Compound & Space group & Case & Functional & Bulk modulus B0 [GPa] \\
\hline
cubic Ni3ZnB & Pm-3m, #221 & - & r²SCAN & 186 \\
pyrite-type HInO2 & - & - & PET-OMat-S+D3(BJ) (machine-learned potential) & 157 \\
A15 V3Au & Pm-3n & - & GGA-PBEsol & 211 \\
tetragonal TiRu2Ta & P4/mmm, #123 & - & r²SCAN & 250 \\
rhombohedral GaBAsSb & R3m, #160 & biaxial ε∥ = +1.6%, (0001) plane & GGA-PBEsol & 74 \\
tetragonal ZrTiHf2N4 & I-4m2, #119 & - & GGA-PBEsol & 278 \\
TiAl3-type TaNi3 & - & - & r²SCAN & 243 \\
trigonal TaTiNb2C2 & P3m1, #156 & (1+1) SL & PET-OMat-S (machine-learned potential) & 194 \\
orthorhombic K4Nb3O8(OH)2 & Amm2, #38 & - & r²SCAN & 113 \\
rhombohedral PbMgO3 & R-3, #148 & - & r²SCAN & 138 \\
L12 Pd3Au & Pm-3m & - & PET-OMAD-S (machine-learned potential) & 173 \\
tetragonal Ba2MgZnGe2 & P-4m2, #115 & - & r²SCAN & 35 \\